Calculated properties

Within r2SCAN with HSE06 band edges, the S vacancy (V_S) in Cu6Zn3As4S12 in R3, #146 (9b site (0.19, 0.13, 0.75), under growth conditions most favorable to the defect) is found to have a formation energy with the Fermi level at midgap of 1.91 eV. Sm incorporated on the Pb sublattice in Pb2Ti3O8 in C2/m, #12 (at the allowed chemical potentials that minimize its formation energy) was studied in r2SCAN+rVV10 with HSE06 band edges (remark: further charges may be stable), where its formation energy with the Fermi level at midgap equals -0.12 eV. The Al vacancy (V_Al) in Al3BC3 in P6_3cm, #185 (6c position, (x, y, z) = (0.35, 0, 0.89), growth chemical potentials minimizing the defect's E_form) was studied in r2SCAN with HSE06 band edges (remark: further charges may be stable), where its formation energy with the Fermi level at midgap equals 5.02 eV. A native O interstitial (O_i) in ilmenite-type magnesium metagermanate (defect formation energy minimized over growth conditions) was studied in r2SCAN with HSE06 band edges (remark: further charges may be stable), where its formation energy with the Fermi level at midgap equals 4.10 eV. Substitutional O on the N site (O_N) in LaMg2NbN4 in Pmn2_1, #31 (4b site (0.22, 0.66, 0.61), under growth conditions most favorable to the defect) was studied in r2SCAN with HSE06 band edges (remark: further charges may be stable), where its formation energy with the Fermi level at midgap equals 0.31 eV. Mg on Sr's site in SrMgGe in Pnma (in the growth that favours it most) was studied in r2SCAN with HSE06 band edges, where its formation energy with the Fermi level at midgap equals 0.58 eV. Interstitial Ca in K2NiF4-type Ca2GeO4 in I4/mmm (in the growth that favours it most) was studied in r2SCAN with HSE06 band edges (remark: further charges may be stable), where its formation energy with the Fermi level at midgap equals 4.06 eV. Substitutional Sb on the Sn site (Sb_Sn) in CBTS (BaCu2SnS4) in P3_121, #152 (defect formation energy minimized over growth conditions) was studied in r2SCAN with HSE06 band edges, where its formation energy with the Fermi level at midgap equals 0.76 eV. Within r2SCAN with HSE06 band edges, substitutional Be on the B site (Be_B) in Lu3B5O12 in Pmna, #53 (Wyckoff position 8i (0.2, 0.47, 0.85), at the chemical potential limit that most favours the defect) (remark: further charges may be stable) is found to have a formation energy with the Fermi level at midgap of -0.72 eV. Substitutional S on the P site (S_P) in SrGe2P2 in P4_2mc, #105 (defect formation energy minimized over growth conditions) was studied in r2SCAN with HSE06 band edges, where its formation energy with the Fermi level at midgap equals 1.61 eV. The O vacancy (V_O) in C6H3Cl2OTl in P2_1/c, #14 (in equilibrium with the host's decomposition products) was studied in r2SCAN+rVV10 with HSE06 band edges, where its formation energy with the Fermi level at midgap equals 1.24 eV. Substitutional Li on the Cd site (Li_Cd) in wurtzite cadmium sulfide in P6_3mc, #186 (defect formation energy minimized over growth conditions) was studied in r2SCAN+rVV10 with HSE06 band edges (remark: further charges may be stable), where its formation energy with the Fermi level at midgap equals 0.39 eV. Substitutional O on the Cl site (O_Cl) in In2Ta3Cl9 in C2/m, #12 (4g site at (0, 0.27, 0), under growth conditions most favorable to the defect) was studied in r2SCAN+rVV10 with HSE06 band edges, where its formation energy with the Fermi level at midgap equals 0.31 eV. A Ta interstitial (Ta_i) in trigonal yttrium oxyfluoride (defect formation energy minimized over growth conditions) was studied in r2SCAN with HSE06 band edges (remark: further charges may be stable), where its formation energy with the Fermi level at midgap equals 4.31 eV. Substitutional Cl on the S site (Cl_S) in potassium lanthanum sulfide (KLaS2) in R-3m, #166 (defect formation energy minimized over growth conditions) was studied in r2SCAN+rVV10 with HSE06 band edges, where its formation energy with the Fermi level at midgap equals -0.43 eV. Within r2SCAN with HSE06 band edges, interstitial H in Ag3AuSeS in I213 (in the growth that favours it most) is found to have a formation energy with the Fermi level at midgap of 1.19 eV. Substitutional Mg on the Al site (Mg_Al) in Al2SbAs in I-42d, #122 (defect formation energy minimized over growth conditions) was studied in r2SCAN+rVV10 with HSE06 band edges, where its formation energy with the Fermi level at midgap equals 0.39 eV. Within r2SCAN with HSE06 band edges, substitutional S on the N site (S_N) in rubidium tetracyanoplatinate (Rb2Pt(CN)4) in Imma, #74 (8g, (x, y, z) = (0.25, 0.53, 0.25), μi fixed by the compound's decomposition phases) is found to have a formation energy with the Fermi level at midgap of 3.25 eV. Within r2SCAN+rVV10 with HSE06 band edges, the O vacancy (V_O) in PtO2N2 in R-3m, #166 (in equilibrium with the host's decomposition products) is found to have a formation energy with the Fermi level at midgap of 1.46 eV. Within r2SCAN+rVV10 with HSE06 band edges, the Zn vacancy (V_Zn) in ZnSnSbAs in Cc, #9 (defect formation energy minimized over growth conditions) (remark: further charges may be stable) is found to have a formation energy with the Fermi level at midgap of 1.28 eV. A Hf-on-In antisite defect (Hf_In) in CuInHfS4 in Imma, #74 (defect formation energy minimized over growth conditions) was studied in r2SCAN with HSE06 band edges (remark: further charges may be stable), where its formation energy with the Fermi level at midgap equals -0.63 eV. Within r2SCAN with HSE06 band edges, the O vacancy (V_O) in zirconium oxysulfide (ZrOS) in P2_13, #198 (defect formation energy minimized over growth conditions) (remark: further charges may be stable) is found to have a formation energy with the Fermi level at midgap of 0.83 eV. Interstitial H in Cu2CdGeTe2S2 in C2 (in the growth that favours it most) was studied in r2SCAN with HSE06 band edges, where its formation energy with the Fermi level at midgap equals 1.53 eV. Within r2SCAN with HSE06 band edges, interstitial Mg in MgB2C2 in Cmce (in the growth that favours it most) (remark: further charges may be stable) is found to have a formation energy with the Fermi level at midgap of 0.18 eV.